First-principles data

Crystal & Space group & Method & Result \\
\hline
GaB$_5$N$_4$P$_2$ & P3m1 & GFN1-xTB (tight binding) & unit cell volume 129.2 Å³; number of formula units Z 1; volume per atom 10.77 Å³ \\
TiCoNiZn & I$\bar{4}$m2 & r2SCAN meta-GGA & unit cell volume (8 atoms) 96.38 Å³ \\
Hf2Au & I4/mmm & r2SCAN meta-GGA & unit cell volume (Z = 2) 121.7 Å³ \\
ScIn$_3$Al$_2$N$_6$ & P3m1 & PET-OMAD-S (machine-learned potential) & unit cell volume (Z = 1) 162.8 Å³ \\
In$_2$AlAsSb$_2$ & P3m1 & DFT (PBE) & unit cell volume (6 atoms) 192.0 Å³ \\
KGaH & R$\bar{3}$m & r2SCAN meta-GGA & unit cell volume (hexagonal axes, 18 atoms) 388.3 Å³ \\
Sc$_5$CSe$_5$ & C2/m & r2SCAN meta-GGA & unit cell volume 447.3 Å³; number of atoms in the cell 22 \\
MoPd$_2$ & Immm & r2SCAN+rVV10 & unit cell volume (Z = 2) 87.90 Å³ \\